Simulation summary

## La$_{2}$OSe$_{2}$ [P2$_{1}$/c, no. 14]
r²SCAN results
hole effective mass at 3° from the c axis: 0.53 m_e
effective mass of holes in the b direction: 3.5 m_e
hole effective mass m$_{h}$* at 3° from the (100) normal: 9.7 m_e

## TiGeO$_{4}$ [Cmmm, no. 65], at 300 K
r²SCAN results
lattice component of thermal conductivity (κ$_{l}$): 19 W/m-K
monoisotopic lattice thermal conductivity: 19 W/m-K
polycrystalline lattice thermal conductivity (100 nm grain size): 13 W/m-K
thermal diffusivity α (lattice only): 6.3 mm²/s
heat capacity at constant volume (C$_{v}$): 2.99 MJ/(m³ K)
heat-capacity-weighted mean anharmonic linewidth relative to frequency (%): 2.3

## BaCo$_{2}$P$_{2}$O$_{8}$ [R$\bar{3}$, no. 148], neutral P-on-Co antisite, 52-atom cell
r²SCAN results
computed highest occupied to lowest unoccupied eigenvalue gap: 0.887 eV

## Ti3Sn7O20 [Cmmm], Al on Ti's site, site 2a at 0 0 0
r2SCAN with HSE06 band edges results
remark: further charges may be stable
ZPL position for electron capture by a center of charge 0: 2.85 eV
reorganization energy for electron capture by the q = 0 defect: 1.05 eV
average phonon energy for electron capture in charge state 0: 62 meV
lower-bound estimate of the Huang–Rhys parameter S for electron trapping in charge state 0: 16.9
classical activation energy for non-radiative electron capture by a centre of charge 0: 0.77 eV
vertical emission energy for radiative electron capture by the 0 state: 1.80 eV